Calculated properties

crystal, space group, theory, remark, ΔE_f [eV atom⁻¹]
Cr1 In1 Nb1 O7, P-3, r2SCANh, -, -2.03
Ca1 La1 Sr2, P4mm, DFT (r2SCAN), -, 0.07
BaSiBi2, P21, DFT (r2SCAN), -, -0.45
Ba4 I2 N1 P1, P2/m, r2SCAN+rVV10, -, -1.47
Hf2BBi, P63/mmc, DFT (r2SCAN), -, -0.56
Bi1 Ga3, Pbcm, r2SCAN+rVV10, -, 0.01
Co1 Fe2 Tc1, Cmcm, DFT (PBEsol), -, -0.05
I6 Pu1 Rb1 Sn1, P312, r2SCAN+U, -, -1.23
Al5 As3 P1 Sb1, Imm2, optB86b-vdW, doubtful: it includes the strain energy of another functional's geometry, -0.43
C2H10ClFeN6O3S2, P-1, r2SCAN+rVV10, -, -0.41
Ir1 Sc8 Sn2, C2/m, DFT (r2SCAN), -, -0.53
LaNi2Ga5, Immm, DFT (r2SCAN), -, -0.57
Cs1 Nb16 Si4 Te16, C2/m, r2SCAN+rVV10, -, -0.76
CsMnBr3, P63/mmc, r2SCAN+rVV10, -, -1.62
CaY2Au2AgIn3, Ima2, DFT (LDA), doubtful: it includes the strain energy of another functional's geometry, -0.70
Co1 Ga1 Mn1 Rh1, F-43m, DFT (PBEsol), -, -0.34
K2MnV4O12, P21/c, r2SCAN+U, -, -2.40
Ag1 Ba2 Rh1, Amm2, DFT (r2SCAN), -, -0.20
Lu2TaNbO8, P2, SCAN, doubtful: it includes the strain energy of another functional's geometry, -3.52
Au1 Lu1 O2, R-3m, r2SCANh, -, -2.43
Cu3 Se2 Ta1 Te2, F-43m, r2SCAN+rVV10, -, -0.42
Al1 As2 In4 P3, Imm2, AM05, doubtful: it includes the strain energy of another functional's geometry, -0.25
cubic perovskite AgMgF3, -, r2SCAN+rVV10, -, -2.81
B21 W5, P63/m, rev-vdW-DF2, -, -0.22